DFT (r2SCAN) run on SrRh2B2 [#70] finished: ρ(300 K) = 37.0 uOhm cm
PBEsol + spin-orbit coupling run on YPdSn [P-62m] finished: ρ(300 K) = 32.0 uOhm cm
DFT (r2SCAN) run on La2SbO [#129] finished: ρ(300 K) = 46.1 uOhm cm
DFT (r2SCAN) run on BaWRe2N6 [#38] finished: ρ(300 K) = 142.2 uOhm cm
DFT (r2SCAN) run on YNi2CuZn2 [#65] finished: ρ(300 K) = 10.2 uOhm cm
DFT (r2SCAN) run on Hf3ZrCN3 [#123] finished: ρ(300 K) = 18.6 uOhm cm
DFT-PBEsol run on CrB-type ScSi finished: ρ(300 K) = 17.2 uOhm cm [measured: resistivity = 30 μΩ cm (293 K)]
DFT (r2SCAN) run on ScZrN2 [#166] finished: ρ(300 K) = 13.3 uOhm cm